{"compound": "Ga4STe5", "space_group": "C2/m", "method": "HSE06 hybrid DFT", "remark": "doubtful: this method may have relaxed the cell to another structure than the given one", "unit cell volume [Å³]": 536.1, "number of atoms in the cell": 20, "volume per atom [Å³]": 26.81}
{"compound": "NbRuPd2", "space_group": "Pmma", "method": "r2SCAN meta-GGA", "unit cell volume (Z = 2) [Å³]": 121.1}
{"compound": "K₂NiF₆", "space_group": "Fm-3m, #225", "method": "r2SCAN+U", "volume of the conventional unit cell (Z = 4) [Å³]": 519.8}
{"compound": "Fe2CoSn", "space_group": "F-43m", "method": "PET-OMat-S (machine-learned potential)", "volume of the conventional unit cell (Z = 4) [Å³]": 212.9, "volume per atom [Å³]": 13.31}
{"compound": "LN-type ZnTiO₃", "method": "r2SCAN meta-GGA", "volume of the unit cell (hexagonal axes) [Å³]": 307.5, "number of formula units Z": 6}
{"compound": "MoF₅", "space_group": "C2/c, #15", "method": "r2SCAN+U+rVV10", "unit cell volume (Z = 4) [Å³]": 325.9}
{"compound": "LaAu₂ZnAl", "space_group": "F222, #22", "method": "MACE-MPA-0 (machine-learned potential)", "volume of the unit cell (20 atoms) [Å³]": 427.1}
{"compound": "Al2InN3", "space_group": "P-3m1", "method": "PET-OMat-S (machine-learned potential)", "volume of the unit cell (6 atoms) [Å³]": 59.56}
{"compound": "ordered ZnZr₀.₅Ti₀.₅O₃", "space_group": "C2/m, #12", "method": "MACE-MPA-0+D3(BJ) (machine-learned potential)", "unit cell volume (20 atoms) [Å³]": 253.6}
{"compound": "NbCu₂Al", "space_group": "P4/mmm, #123", "method": "AM05", "unit cell volume [Å³]": 54.18, "number of atoms in the cell": 4, "volume per atom [Å³]": 13.55}
{"compound": "Ti₃Ga", "space_group": "I4/mmm, #139", "method": "DFT (PBEsol)", "volume of the unit cell (8 atoms) [Å³]": 126.3}
{"compound": "K₂Na₃H₅", "space_group": "C2/m, #12", "method": "r2SCAN meta-GGA", "volume of the unit cell [Å³]": 346.0, "number of formula units Z": 2}
{"compound": "NiGe", "space_group": "Pm-3m", "method": "DFT (PBEsol)", "volume of the unit cell [Å³]": 25.15, "number of atoms in the cell": 2}
{"compound": "TaPt", "space_group": "P4/nmm", "method": "EAM (force field)", "remark": "doubtful: it relaxed to a cell whose proportions differ from the given one's by over 8%", "volume of the unit cell [Å³]": 68.67, "number of atoms in the cell": 4}
{"compound": "KNp₂Te₆", "space_group": "Immm, #71", "method": "DFT (PBEsol)", "cell volume (18 atoms) [Å³]": 581.2}
{"compound": "SrLa2CoO6", "space_group": "Pna21", "method": "r2SCAN+U", "volume of the unit cell [Å³]": 638.8, "number of formula units Z": 4}
{"compound": "TiO₂(B)", "method": "DFT (PBEsol)", "unit cell volume (Z = 8) [Å³]": 283.9}
{"compound": "As3S3O2", "space_group": "I4/mmm", "method": "r2SCAN+D3(BJ)", "volume of the conventional unit cell (32 atoms) [Å³]": 509.2}
{"compound": "spinel Ni₂GeO₄", "method": "r2SCAN+U", "conventional cell volume (Z = 8) [Å³]": 559.4}
{"compound": "Be(H₂PO₂)₂", "space_group": "I-42d, #122", "method": "r2SCAN+rVV10", "cell volume (Z = 4) [Å³]": 1099}
{"compound": "Y₄Zr₄PbSb₃", "space_group": "I4mm, #107", "method": "HSE06 hybrid DFT", "cell volume [Å³]": 616.2, "number of atoms in the cell": 24}
{"compound": "Mn₂CoRu", "space_group": "P4/mmm, #123", "method": "r2SCAN meta-GGA", "volume of the unit cell [Å³]": 50.12, "number of atoms in the cell": 4, "volume per atom [Å³]": 12.53}
{"compound": "ordered Ga₀.₇₅Al₀.₂₅As₀.₂₅P₀.₇₅", "space_group": "Pmm2, #25", "method": "AM05", "volume of the unit cell [Å³]": 166.7, "number of atoms in the cell": 8}
{"compound": "ZrTc2", "space_group": "P63/mmc", "method": "r2SCAN meta-GGA", "cell volume [Å³]": 204.0, "number of formula units Z": 4}